| compound | space group | method | real part of the dielectric constant at a wavelength of 633 nm | imaginary relative permittivity (2nk) at 633 nm |
|---|---|---|---|---|
| orthorhombic IrPt2Zn3 | No. 65 | r2SCAN | -4.8 | 20 |
| TaCoIr | P63/mmc | r2SCAN | 17 | 32 |
| monoclinic Ba6Pd2HBr3 | No. 12 | r2SCAN+rVV10 | 1.1 | 3.2 |
| orthorhombic ZrCoB4 | No. 55 | r2SCAN | 1.3 | 16 |
| tetragonal BaRhIrSb2 | No. 119 | r2SCAN+rVV10 | 1.5 | 14 |
| hexagonal Sr2LaCu6 | No. 191 | r2SCAN | -7.7 | 11 |
| monoclinic Y2B5 | No. 15 | r2SCAN | 4.3 | 13 |
| tetragonal La2Pt4AuSb3 | No. 115 | r2SCAN | 2.7 | 18 |
| rhombohedral SrScPt2 | No. 166 | r2SCAN | 3.5 | 20 |
| BaPd4Sn2 | I4/mcm | r2SCAN | -5.3 | 11 |
| orthorhombic SrCa4Ir | No. 71 | r2SCAN | -4.9 | 6.0 |
| MgHf2In5 | Pbam | r2SCAN | 3.5 | 24 |
| tetragonal CaLa4Ga5 | No. 123 | r2SCAN | -5.5 | 25 |
| tetragonal MnFe2Zn | No. 123 | r2SCAN | -4.9 | 18 |
| Cu2HfGa | Fm-3m | r2SCAN | 6.9 | 20 |
| hexagonal Nb4ZnC3 | No. 194 | r2SCAN | 12 | 29 |
| tetragonal Cu12Al3Ge | No. 123 | r2SCAN | -13 | 6.0 |
| orthorhombic MnB4 | No. 58 | r2SCAN | 16 | 13 |
| orthorhombic Ni2CuBi4 | No. 63 | r2SCAN+rVV10 | 0.97 | 21 |
| orthorhombic ScRhPdPt | No. 47 | r2SCAN | 5.1 | 17 |
| Ag3AlSn | P21/m | r2SCAN | -18 | 21 |
| tetragonal Rh5InGa4 | No. 123 | r2SCAN | 2.9 | 14 |
| cubic AgIr2S4 | No. 227 | r2SCAN | 9.6 | 3.2 |
| orthorhombic BaZnIn2Ge | No. 44 | r2SCAN | 3.5 | 25 |